DFT results

Mo₃Zn₂N [P4₁32, cubic] | DFT-r2SCAN (remark: without LO-TO splitting) | highest phonon wavenumber at q = 0 (without LO–TO splitting) 585 cm^-1
Bi₅SbWO₁₂ [P1, triclinic], +4.5% biaxial strain in (010), no Poisson relaxation | DFT-r2SCAN (remark: without LO-TO splitting) | highest phonon wavenumber at q = 0 (without LO–TO splitting) 826 cm^-1
Ni₂CuAl₄ [I4/mmm, tetragonal] | PET-OMat-S (machine-learned potential) (remark: without LO-TO splitting) | highest phonon wavenumber at q = 0 (without LO–TO splitting) 305 cm^-1
CuP₃O₈ [C2/m, monoclinic] | DFT-r2SCAN (remark: has imaginary modes; without LO-TO splitting) | highest phonon wavenumber at q = 0 (without LO–TO splitting) 1320 cm^-1